Calculated properties

Calculations on interstitial H in GeSiSe3 [C2/m] (in the growth that favours it most) with r2SCAN+rVV10 with HSE06 band edges yield a defect formation energy with EF halfway between the VBM and CBM of 1.44 eV. Calculations on Ho2K3SmTe6 [C2/m] with r2SCAN+rVV10 yield an electron DOS mass mde of 1.3 m0, an effective conduction band density of states (300 K) of 3.9e+19 per cm³, an energy separation to the next conduction band of 0.24 eV, an effective hole mass of 0.52 m0, a hole DOS mass mdh of 1.0 m0 and an effective density of states in the valence band at room temperature of 2.5e+19 per cm³. Calculations on Na3Sc3UTe8 [R-3m] with r2SCAN+rVV10 yield an in-plane (ab) electron effective mass of 4.1 m0 and an electron effective mass along [001] of 2.5 m0. With MACE-MPA-0+D3(BJ) (machine-learned potential), we obtain for GeMg2O8Si2 [C2] a bulk modulus B0 of 175 GPa. With CAM-B3LYP, we obtain for hexagonal perovskite Ba5Nb4O15 (r2SCAN-optimized structure) a calculated Eg of 7.25 eV. As measured, it has a band gap of 3.85 eV (layered perovskite). Calculations on B4LaMo3O12 [R32] (600 K) with r2SCAN+U yield an a-axis lattice thermal conductivity of a single 100 nm grain of 1.7 W/m-K, a lattice thermal conductivity along the b axis within a single 100 nm grain of 1.7 W/m-K and a κL along c in a single 100 nm grain of 1.5 W/m-K. With DFT-r2SCAN, we obtain for KNaO5PrTa [P4/nmm] a highest lattice vibrational frequency of 853 cm⁻¹, an ωLO,max at Γ of 853 cm⁻¹, a mean phonon frequency of 305 cm⁻¹, a Debye temperature from the mean phonon frequency of 585 K, a maximum phonon gap of 61 cm⁻¹ and a vibrational energy at 0 K of 56.7 meV atom⁻¹. Calculations on Cu3Ir8Li4Sb4Sc3Sn6Zr7 [Cm] with DFT-r2SCAN yield a static εr of 27.1. Calculations on HfTi2Fe9 [R-3m] with r2SCAN with spin–orbit coupling yield an orbital magnetic moment of titanium with spins along c of -0.016 μ_B. With BLYP, we obtain for CaGe4Ir4Sr [Cmmm] a formation energy per atom of -0.63 eV per atom. With r2SCAN+rVV10 with HSE06 band edges, we obtain for the tetragonal CdGeAs2(100)/monoclinic Al2O3(100) interface a VBO (CdGeAs2 − Al2O3) of 3.98 eV and a CBO (CdGeAs2 − Al2O3) of -2.21 eV. Calculations on Co2B2O5 [P-1] with GW (G0W0 from r2SCAN) yield a calculated direct gap Eg^dir of 4.02 eV, a calculated band gap including spin-orbit coupling of 3.96 eV, a quasiparticle weight at the valence band maximum of 0.69 and a quasiparticle renormalization factor Z at the CBM of 0.68.